Compound	Symmetry	Case	Theory	Remark	Result
CaMg₃O₄	Cmmm	absolute temperature 300 K	DFT (r2SCAN)	-	upper cut-off frequency enclosing 50% of the integrated spectral thermal conductivity κ(ω) 143 cm⁻¹; upper cut-off frequency enclosing 90% of the integrated spectral thermal conductivity κ(ω) 359 cm⁻¹
In₅As₃S₃	Pmm2	-	DFT (r2SCAN)	-	mean free path above which phonons carry half of the heat at 300 K (Boltzmann transport, r²SCAN) 96.5 nm; isotopically pure average lattice thermal conductivity at 300 K (r2SCAN, BTE) 4.97 W/mK; proportion of heat-carrying phonon scattering due to four-phonon interactions in an r2SCAN BTE calculation at 300 K 30.5 %
(100) Pb₂CdS₃ surface	Imm2	t_film = 4.2 Å	DFT (LDA)	-	theoretical electronic band gap 1.6 eV
amorphous-SiO₂/mostly crystalline HfO₂ interface with an oxide layer of Li and Ta in a 75:25 ratio	-	-	DFT (r2SCAN)	a learned potential made the glass	threshold-voltage change (ΔV_TH) -0.899 V; change in thickness on adding the layer 1.556 Å; formation energy E_f per cation (crystalline oxide reference) -0.457 eV
WMoS4	P-3m1	Nb on W's site	r2SCAN+rVV10 with HSE06 band edges	-	(−/0) level relative to the valence band maximum 0.10 eV; (−/0) level's depth below the conduction band minimum 1.25 eV
Ba₃Fe₂RhO₉	P3̄m1	-	r2SCAN+U	-	first-neighbor distance r(Fe–O) 1.93 Å; first-neighbor distance r(Rh–O) 1.95 Å; first-neighbor distance r(Ba–O) 2.83 Å
Cu2SnSiP4	C2	-	DFT (LDA)	doubtful: the average over energy may be far from the value at the Fermi level itself, and can even change the other way	D(E) averaged from about 0.4 eV below to about 0.4 eV above E_F 0.435 states/eV per atom
(112̄0) GaBP₂ surface	P3m1	t_film = 3.5 Å	DFT (LDA)	-	surface electron affinity (EA) 4.4 eV
Mg₈Pd₂Pt	Immm	-	DFT (r2SCAN)	-	shear modulus G 32 GPa; modulus of elasticity 84 GPa
Si-I	-	sodium-tin pair (Naᵢ–Sn_Si)	hybrid DFT (HSE06)	-	binding energy (energy released on pairing) for Sn_Si× + Naᵢ• -> (Sn_Si–Naᵢ)• 0.11 eV
BiOI monolayer contacted by TaC (100)	-	-	r2SCAN+rVV10	-	work per unit area to rigidly separate the interface 0.470 J/m²; vertical distance between the monolayer and the surface 3.344 Å; WF of the contact 3.641 eV; vacuum level (VL) shift due to the added sheet 0.531 eV
Ba2GaSbO6	Fm-3m	at 600 K	DFT (r2SCAN)	-	median mean free path of heat-carrying phonons 8.6 nm; median group speed of heat-conducting phonon modes 3.3 km s⁻¹; τ_median of heat-conducting phonons 3.3 ps